r²SCAN run on ScPtZn (Cmcm, no. 63) finished: hyperbolic bandwidth = 0.00 eV, ⟨ε_2^inter⟩ (800–2500 nm) = 30
r2SCAN+rVV10 run on Bi2MnS4 (Fd-3m, no. 227), calculated at 300 K finished: phonon frequency at which cumulative κ_lat reaches 50% of the total = 37 cm^-1, phonon frequency at which cumulative κ_lat reaches 90% of the total = 80 cm^-1